Calculated properties

## L12 VRh3(100)/cubic VFeSb(100) interface
r2SCAN+rVV10 results
remark: this method failed a lab check: work of separation
W_sep: 4.13 J m⁻²

## Cu3Au-type HfIr3(110)/monoclinic ScAl3N4(010) [wurtzite (11-20)] interface
r2SCAN+rVV10 results
remark: this method failed a lab check: work of separation
W_sep: 2.57 J m⁻²

## cubic Mg2Sn(110)/monoclinic LaNbO4(110) interface
r2SCAN+rVV10 results
W_sep: 0.80 J m⁻²
shortest film–substrate distance: 2.00 Å
potential step due to the interface dipole: 2.16 eV

## P4/mmm TiAlN2(001) [rock salt (100)] on R3m InGaZnO4(11-20)
r2SCAN+rVV10 results
remark: this method failed a lab check: work of separation
W_sep: 2.19 J m⁻²

## rhombohedral MgCN2(01-12)/hexagonal WSe2(0001) interface
r2SCAN+rVV10 results
W_sep: 0.331 J m⁻²
shortest film–substrate distance: 3.23 Å
potential step due to the interface dipole: 0.0139 eV

## cubic GeTe(111)/hexagonal WS2(0001) interface
r2SCAN+rVV10 results
W_sep: 0.30 J m⁻²
shortest film–substrate distance: 3.00 Å
potential step due to the interface dipole: 0.00 eV

## P63/mmc Ru(10-11) on I4/mmm Hf3Te2(001)
r2SCAN+rVV10 results
W_sep: 1.83 J m⁻²
shortest film–substrate distance: 2.56 Å
V_CPD: 0.898 eV

## tetragonal MgSiAs2(101)/cubic AlAs(110) interface
r2SCAN+rVV10 results
W_sep: 0.969 J m⁻²
shortest film–substrate distance: 2.36 Å
potential step due to the interface dipole: -0.0824 eV